monoclinic Ba₂AgWO₆ (C2/m, monoclinic) by r2SCAN → unit cell volume 292.2 Å³, number of formula units Z 2
monoclinic Zn₆Sb₃AsO₁₂ (Pc, monoclinic) by r2SCAN → unit cell volume (44 atoms) 708.2 Å³